DFT results

At the r2SCAN shifted to the HSE06 gap level, trigonal TlGaSiO4 [P31c] shows a direct absorption onset at α = 1 μm⁻¹ of 5.41 eV, a calculated E_onset − E_g of 0.11 eV, a direct absorption onset at α = 10 μm⁻¹ of 5.54 eV, an α_dir(589 nm) of 0.00 per μm and an ideal solar cell efficiency for a 0.5 μm thick absorber with direct absorption only of 0.0 %.
At the r2SCAN+U level, ScCrO4 [C2221] shows a magnitude of C_Q(Cr) of 27.7 MHz and a position of the highest-frequency peak in the chromium NQR spectrum of 14.3 MHz.